| Formula | Space group | System | Theory | Remark | Surface ionization energy [eV] |
|---|---|---|---|---|---|
| HfTi$_{2}$SiC$_{4}$ | P3m1 | (11$\bar{2}$0) slab, 5.0-Å-thick slab | r2SCAN meta-GGA | - | 3.9 |
| BaSm$_{2}$CoO$_{5}$ | Immm | (0 1 3) slab, outermost layer O, subsurface O and Sm, from the bulk band edges | HSE06 hybrid DFT | 4f levels left out | 4.5 |